{"compound": "tetragonal Y3Rh2Pt", "space_group": "P4/mmm", "method": "DFT-r2SCAN", "E_above_hull [meV atom⁻¹]": 26, "cohesive energy per atom [eV/atom]": 5.83, "total DOS at the Fermi energy [per eV per atom]": 0.52, "bare linear specific-heat coefficient γb [mJ/(mol K²)]": 7.38, "theoretical density [g/cm^3]": 9.09, "energy of formation including the spin-orbit interaction [eV/atom]": -0.992}
{"compound": "orthorhombic CuAuSb2", "space_group": "Amm2", "method": "DFT-r2SCAN", "E_above_hull [meV atom⁻¹]": 89, "cohesive energy per atom [eV/atom]": 3.06, "total DOS at the Fermi energy [per eV per atom]": 0.29, "bare linear specific-heat coefficient γb [mJ/(mol K²)]": 2.72, "theoretical density [g/cm^3]": 9.00, "energy of formation including the spin-orbit interaction [eV/atom]": 0.037}
{"compound": "hexagonal Hf5In3B", "space_group": "P6_3/mcm", "method": "DFT-r2SCAN", "E_above_hull [meV atom⁻¹]": 0.0, "cohesive energy per atom [eV/atom]": 5.42, "total DOS at the Fermi energy [per eV per atom]": 0.48, "bare linear specific-heat coefficient γb [mJ/(mol K²)]": 10.26, "theoretical density [g/cm^3]": 11.53, "energy of formation including the spin-orbit interaction [eV/atom]": -0.400}
{"compound": "hexagonal Pd6SiAs2", "space_group": "P-62m", "method": "DFT-r2SCAN", "E_above_hull [meV atom⁻¹]": 0.0, "cohesive energy per atom [eV/atom]": 4.40, "total DOS at the Fermi energy [per eV per atom]": 0.46, "bare linear specific-heat coefficient γb [mJ/(mol K²)]": 9.72, "theoretical density [g/cm^3]": 10.02}
{"compound": "L11 PdPt", "space_group": "R-3m", "method": "DFT-r2SCAN", "E_above_hull [meV atom⁻¹]": 0.0, "cohesive energy per atom [eV/atom]": 4.93, "total DOS at the Fermi energy [per eV per atom]": 1.80, "bare linear specific-heat coefficient γb [mJ/(mol K²)]": 8.50, "theoretical density [g/cm^3]": 16.62, "energy of formation including the spin-orbit interaction [eV/atom]": -0.044}
{"compound": "La5InAl5", "space_group": "P-6m2", "method": "DFT-r2SCAN", "E_above_hull [meV atom⁻¹]": 0.0, "cohesive energy per atom [eV/atom]": 4.16, "total DOS at the Fermi energy [per eV per atom]": 0.68, "bare linear specific-heat coefficient γb [mJ/(mol K²)]": 17.7, "theoretical density [g/cm^3]": 5.36}
{"compound": "orthorhombic Sr3PtAg", "space_group": "Cmmm", "method": "DFT-r2SCAN", "E_above_hull [meV atom⁻¹]": 96, "cohesive energy per atom [eV/atom]": 3.24, "total DOS at the Fermi energy [per eV per atom]": 0.28, "bare linear specific-heat coefficient γb [mJ/(mol K²)]": 3.25, "theoretical density [g/cm^3]": 5.28, "energy of formation including the spin-orbit interaction [eV/atom]": -0.417}
{"compound": "Ca4RhPd", "space_group": "C2/c", "method": "DFT-r2SCAN", "E_above_hull [meV atom⁻¹]": 0.0, "cohesive energy per atom [eV/atom]": 3.43, "total DOS at the Fermi energy [per eV per atom]": 0.45, "bare linear specific-heat coefficient γb [mJ/(mol K²)]": 6.36, "theoretical density [g/cm^3]": 3.72}
{"compound": "Rb2MnNp2Te6", "space_group": "C2/m", "method": "r2SCAN+rVV10", "E_above_hull [meV atom⁻¹]": 117, "cohesive energy per atom [eV/atom]": 3.78, "total DOS at the Fermi energy [per eV per atom]": 0.61, "bare linear specific-heat coefficient γb [mJ/(mol K²)]": 15.7, "theoretical density [g/cm^3]": 5.76, "energy of formation including the spin-orbit interaction [eV/atom]": -1.045}
{"compound": "orthorhombic USe2Cl", "space_group": "Cmcm", "method": "r2SCAN+rVV10", "E_above_hull [meV atom⁻¹]": 126, "cohesive energy per atom [eV/atom]": 4.65, "total DOS at the Fermi energy [per eV per atom]": 0.35, "bare linear specific-heat coefficient γb [mJ/(mol K²)]": 3.36, "theoretical density [g/cm^3]": 7.06, "energy of formation including the spin-orbit interaction [eV/atom]": -1.492}
{"compound": "rhombohedral AgNi2O4", "space_group": "R-3m", "method": "r2SCAN+U", "E_above_hull [meV atom⁻¹]": 90, "total DOS at the Fermi energy [per eV per atom]": 0.42, "bare linear specific-heat coefficient γb [mJ/(mol K²)]": 6.86, "theoretical density [g/cm^3]": 6.36}
{"compound": "orthorhombic Nb3Ru3Ir2", "space_group": "Pmmm", "method": "DFT-r2SCAN", "E_above_hull [meV atom⁻¹]": 41, "cohesive energy per atom [eV/atom]": 6.96, "total DOS at the Fermi energy [per eV per atom]": 0.61, "bare linear specific-heat coefficient γb [mJ/(mol K²)]": 11.44, "theoretical density [g/cm^3]": 13.11, "energy of formation including the spin-orbit interaction [eV/atom]": -0.406}
{"compound": "monoclinic ScZr2As3", "space_group": "C2/m", "method": "DFT-r2SCAN", "E_above_hull [meV atom⁻¹]": 63, "cohesive energy per atom [eV/atom]": 5.36, "total DOS at the Fermi energy [per eV per atom]": 0.35, "bare linear specific-heat coefficient γb [mJ/(mol K²)]": 4.98, "theoretical density [g/cm^3]": 5.96}
{"compound": "orthorhombic Mg8Pt2Ge", "space_group": "Immm", "method": "DFT-r2SCAN", "E_above_hull [meV atom⁻¹]": 67, "cohesive energy per atom [eV/atom]": 3.11, "total DOS at the Fermi energy [per eV per atom]": 0.35, "bare linear specific-heat coefficient γb [mJ/(mol K²)]": 9.1, "theoretical density [g/cm^3]": 5.34, "energy of formation including the spin-orbit interaction [eV/atom]": -0.468}
{"compound": "tetragonal Pu2Pt4GaSi3", "space_group": "P-4m2", "method": "DFT-r2SCAN", "E_above_hull [meV atom⁻¹]": 0.0, "cohesive energy per atom [eV/atom]": 5.63, "total DOS at the Fermi energy [per eV per atom]": 0.70, "bare linear specific-heat coefficient γb [mJ/(mol K²)]": 16.6, "theoretical density [g/cm^3]": 13.28, "energy of formation including the spin-orbit interaction [eV/atom]": -1.005}
{"compound": "monoclinic InSbSe4", "space_group": "P2/m", "method": "r2SCAN+rVV10", "E_above_hull [meV atom⁻¹]": 67, "cohesive energy per atom [eV/atom]": 3.05, "total DOS at the Fermi energy [per eV per atom]": 0.10, "bare linear specific-heat coefficient γb [mJ/(mol K²)]": 1.50, "theoretical density [g/cm^3]": 5.88, "energy of formation including the spin-orbit interaction [eV/atom]": -0.340}
{"compound": "rhombohedral Ca4In3", "space_group": "R-3", "method": "DFT-r2SCAN", "E_above_hull [meV atom⁻¹]": 24, "cohesive energy per atom [eV/atom]": 2.73, "total DOS at the Fermi energy [per eV per atom]": 0.48, "bare linear specific-heat coefficient γb [mJ/(mol K²)]": 7.84, "theoretical density [g/cm^3]": 4.05}
{"compound": "tetragonal ScGa2Ge", "space_group": "P4/mmm", "method": "DFT-r2SCAN", "E_above_hull [meV atom⁻¹]": 61, "cohesive energy per atom [eV/atom]": 3.83, "total DOS at the Fermi energy [per eV per atom]": 0.36, "bare linear specific-heat coefficient γb [mJ/(mol K²)]": 3.36, "theoretical density [g/cm^3]": 6.15}
{"compound": "Fe3PtN", "space_group": "Pm-3m", "method": "DFT-r2SCAN", "E_above_hull [meV atom⁻¹]": 0.0, "cohesive energy per atom [eV/atom]": 5.11, "total DOS at the Fermi energy [per eV per atom]": 0.66, "bare linear specific-heat coefficient γb [mJ/(mol K²)]": 7.80, "theoretical density [g/cm^3]": 10.99, "energy of formation including the spin-orbit interaction [eV/atom]": -0.210}
{"compound": "monoclinic Y3Au4Ga7", "space_group": "C2/m", "method": "DFT-r2SCAN", "E_above_hull [meV atom⁻¹]": 2, "cohesive energy per atom [eV/atom]": 3.96, "total DOS at the Fermi energy [per eV per atom]": 0.28, "bare linear specific-heat coefficient γb [mJ/(mol K²)]": 9.1, "theoretical density [g/cm^3]": 9.61, "energy of formation including the spin-orbit interaction [eV/atom]": -0.697}
{"compound": "hexagonal Dy5Si3B", "space_group": "P6_3/mcm", "method": "DFT-r2SCAN", "E_above_hull [meV atom⁻¹]": 163, "total DOS at the Fermi energy [per eV per atom]": 0.74, "bare linear specific-heat coefficient γb [mJ/(mol K²)]": 15.66, "theoretical density [g/cm^3]": 7.54}
{"compound": "Ag7SeF5", "space_group": "Cmcm", "method": "DFT-r2SCAN", "E_above_hull [meV atom⁻¹]": 23, "cohesive energy per atom [eV/atom]": 3.01, "total DOS at the Fermi energy [per eV per atom]": 0.015, "bare linear specific-heat coefficient γb [mJ/(mol K²)]": 0.5, "theoretical density [g/cm^3]": 7.78}
{"compound": "cubic Cu13Fe2Ge2S16", "space_group": "P-43m", "method": "DFT-r2SCAN", "E_above_hull [meV atom⁻¹]": 31, "cohesive energy per atom [eV/atom]": 3.87, "total DOS at the Fermi energy [per eV per atom]": 0.38, "bare linear specific-heat coefficient γb [mJ/(mol K²)]": 29.4, "theoretical density [g/cm^3]": 4.58, "experiment": "Cu13Fe2Ge2S16 (germanite, P-43n): density = 4.47 g/cm³"}
{"compound": "tetragonal Ca3YAg4", "space_group": "P4/mmm", "method": "DFT-r2SCAN", "E_above_hull [meV atom⁻¹]": 23, "cohesive energy per atom [eV/atom]": 3.02, "total DOS at the Fermi energy [per eV per atom]": 0.81, "bare linear specific-heat coefficient γb [mJ/(mol K²)]": 15.36, "theoretical density [g/cm^3]": 5.37}